Calculated properties

We ran r²SCAN+rVV10 on PdTeSe4 (C2/m) and found that its E above hull is 66 meV/atom, its crystal binding energy relative to isolated atoms is 3.06 eV atom⁻¹, its electronic density of states at the Fermi level N(EF) is 0.20 per eV per atom, its unenhanced Sommerfeld coefficient γ is 2.88 mJ/(mol K²), its density is 6.29 g/cm^3 and its E_form (SOC) is -0.098 eV atom⁻¹.
We ran DFT-r2SCAN on barium indium silicide (Ba3InSi) (C2/m) and found that its E above hull is 102 meV/atom, its crystal binding energy relative to isolated atoms is 3.03 eV atom⁻¹, its electronic density of states at the Fermi level N(EF) is 0.53 per eV per atom, its unenhanced Sommerfeld coefficient γ is 6.25 mJ/(mol K²) and its density is 4.48 g/cm^3.
When intermetallic Ca7Au3 (Pbca) is calculated with DFT-r2SCAN, the E above hull is 0.0 meV/atom, the crystal binding energy relative to isolated atoms is 3.08 eV atom⁻¹, the electronic density of states at the Fermi level N(EF) is 0.64 per eV per atom, the unenhanced Sommerfeld coefficient γ is 15.0 mJ/(mol K²), the density is 4.63 g/cm^3 and the E_form (SOC) is -0.604 eV atom⁻¹.
We ran DFT-r2SCAN on intermetallic CaIr4Zn8 (I4/mmm) and found that its E above hull is 0.0 meV/atom, its crystal binding energy relative to isolated atoms is 3.62 eV atom⁻¹, its electronic density of states at the Fermi level N(EF) is 0.33 per eV per atom, its unenhanced Sommerfeld coefficient γ is 10.0 mJ/(mol K²), its density is 10.86 g/cm^3 and its E_form (SOC) is -0.351 eV atom⁻¹.
We ran DFT-r2SCAN on Sc5Si2Bi2 (Cmce) and found that its E above hull is 0.0 meV/atom, its crystal binding energy relative to isolated atoms is 4.63 eV atom⁻¹, its electronic density of states at the Fermi level N(EF) is 0.57 per eV per atom, its unenhanced Sommerfeld coefficient γ is 12.15 mJ/(mol K²), its density is 5.79 g/cm^3 and its E_form (SOC) is -0.835 eV atom⁻¹.
When barium palladium bismuth oxide (Ba7PdBi2O2) (I4/mmm) is calculated with r²SCAN+rVV10, the E above hull is 77 meV/atom, the crystal binding energy relative to isolated atoms is 4.08 eV atom⁻¹, the electronic density of states at the Fermi level N(EF) is 0.41 per eV per atom, the unenhanced Sommerfeld coefficient γ is 11.5 mJ/(mol K²), the density is 6.19 g/cm^3 and the E_form (SOC) is -1.500 eV atom⁻¹.
We ran DFT-r2SCAN on intermetallic Zr7Pd3 (P63mc) and found that its E above hull is 55 meV/atom, its crystal binding energy relative to isolated atoms is 5.60 eV atom⁻¹, its electronic density of states at the Fermi level N(EF) is 0.97 per eV per atom, its unenhanced Sommerfeld coefficient γ is 22.8 mJ/(mol K²) and its density is 7.46 g/cm^3. In the lab, Zr0.7Pd0.3 (alloy, amorphous) shows a density of 7.86 g/cm³. In the lab, Zr7Pd3 (amorphous, metallic glass) shows a Sommerfeld coefficient of 5.7 ×10⁻⁴ k_B/K per atom (low-temperature specific heat).
When intermetallic Er5Bi3 (Pnma) is calculated with r²SCAN+rVV10 (remark: 4f levels left out), the E above hull is 0.0 meV/atom, the electronic density of states at the Fermi level N(EF) is 0.66 per eV per atom, the unenhanced Sommerfeld coefficient γ is 12.40 mJ/(mol K²), the density is 10.86 g/cm^3 and the E_form (SOC) is -0.800 eV atom⁻¹.
When intermetallic MgTiZnGa (Pmmm) is calculated with DFT-r2SCAN, the E above hull is 35 meV/atom, the crystal binding energy relative to isolated atoms is 2.97 eV atom⁻¹, the electronic density of states at the Fermi level N(EF) is 0.29 per eV per atom, the unenhanced Sommerfeld coefficient γ is 2.68 mJ/(mol K²) and the density is 5.36 g/cm^3.
We ran DFT-r2SCAN on HfAuAl (P-62m) and found that its E above hull is 0.0 meV/atom, its crystal binding energy relative to isolated atoms is 5.09 eV atom⁻¹, its electronic density of states at the Fermi level N(EF) is 0.27 per eV per atom, its unenhanced Sommerfeld coefficient γ is 1.92 mJ/(mol K²), its density is 12.27 g/cm^3 and its E_form (SOC) is -0.675 eV atom⁻¹.
We ran DFT-r2SCAN on strontium magnesium rhodium phosphide (Sr2MgRh4P3) (P-4m2) and found that its E above hull is 101 meV/atom, its crystal binding energy relative to isolated atoms is 4.63 eV atom⁻¹, its electronic density of states at the Fermi level N(EF) is 0.41 per eV per atom, its unenhanced Sommerfeld coefficient γ is 9.7 mJ/(mol K²) and its density is 6.76 g/cm^3.
When Co2Y3B2N3 (I4/mmm) is calculated with DFT-r2SCAN, the E above hull is 0.0 meV/atom, the crystal binding energy relative to isolated atoms is 6.17 eV atom⁻¹, the electronic density of states at the Fermi level N(EF) is 0.20 per eV per atom, the unenhanced Sommerfeld coefficient γ is 4.6 mJ/(mol K²) and the density is 6.26 g/cm^3.